First-principles data

Calculations on CsN3O10Ti in P21, no. 4 with r2SCAN+rVV10 yield a heat of formation of -1.2 eV atom⁻¹. Calculations on Cu4In2La in I4/mmm, no. 139 with PBEsol yield a heat of formation of -0.2 eV atom⁻¹. With r2SCAN, we obtain for Co15S32TlZn8 in C2/m, no. 12 (spin-unpolarized) a heat of formation of -0.6 eV atom⁻¹. With r2SCAN, we obtain for GaPdPt in Pnma, no. 62 a heat of formation of -0.6 eV atom⁻¹. Calculations on LaNNi2P in Cmcm, no. 63 with PBEsol yield a heat of formation of -0.9 eV atom⁻¹. With r2SCAN, we obtain for Ba8F23Li6NZn2 in I4/mmm, no. 139 a heat of formation of -3.5 eV atom⁻¹. With r2SCAN, we obtain for eta-carbide CMn3W3 a heat of formation of 0.0 eV atom⁻¹. Calculations on ordered Zr0.5Ti0.5NiPd in Cmm2, no. 35 ((2+2) SL) with MACE-MPA-0 (machine-learned potential) yield a heat of formation of -0.5 eV atom⁻¹. Calculations on ordered Ge0.5Si0.5NbSb in P-4m2, no. 115 with PET-OMat-S (machine-learned potential) yield a heat of formation of -0.4 eV atom⁻¹. Calculations on ordered Ba1.5Sr3.5In2 in C2/m, no. 12 with r2SCAN yield a heat of formation of -0.3 eV atom⁻¹. With r2SCAN+rVV10, we obtain for Cl6Rb2Tc in I4/mmm, no. 139 a heat of formation of -1.8 eV atom⁻¹. In experiments on Ni3Ti (D024, P63/mmc), the formation enthalpy is -140 kJ/mol. Calculations on L12 Ni3Ti in Pm-3m, no. 221 with MS-PBEl yield a heat of formation of -0.5 eV atom⁻¹. With PBEsol, we obtain for Ge2InRh2 in P-3m1, no. 164 a heat of formation of -0.4 eV atom⁻¹. With r2SCAN, we obtain for ordered Mg0.5Cd0.25Zn0.25S in P3m1, no. 156 (P3m1 chemical order, 30% hetero-pairs) a heat of formation of -1.3 eV atom⁻¹. Calculations on La2NiPdZn in Imm2, no. 44 with r2SCAN yield a heat of formation of -0.5 eV atom⁻¹. Calculations on Cd2MnO4 in Pbam, no. 55 with r2SCAN+rVV10 yield a heat of formation of -1.7 eV atom⁻¹. Calculations on AuYZn2 in Cmcm, no. 63 with r2SCAN yield a heat of formation of -0.6 eV atom⁻¹. With r2SCAN, we obtain for Mg3Pd2PtZn3 in P-62m, no. 189 a heat of formation of -0.5 eV atom⁻¹. With r2SCAN, we obtain for Al3FeSi2Y3 in P-62m, no. 189 a heat of formation of -0.7 eV atom⁻¹. Calculations on U2Rh2In in P4/mbm with r2SCAN yield a heat of formation of -0.6 eV atom⁻¹. With LDA, we obtain for GeHf3O8 in C2/m, no. 12 (remark: doubtful: it includes the strain energy of another functional's geometry) a heat of formation of -3.4 eV atom⁻¹. Calculations on HgMoO6Sr2 in I4/m, no. 87 with PBEsol yield a heat of formation of -2.1 eV atom⁻¹. With r2SCAN, we obtain for Hf4Mn3Co in P2/m a heat of formation of -0.1 eV atom⁻¹. With r2SCAN, we obtain for Sc2FeRhGa4 in Amm2 a heat of formation of -0.6 eV atom⁻¹.